r²SCAN gives Pd₈GeAs₂ [#12] an average interband ε₂ between 800 and 2500 nm of 33. r²SCAN gives Sr4SnBi [P4/mmm] an average interband ε₂ between 800 and 2500 nm of 0.85.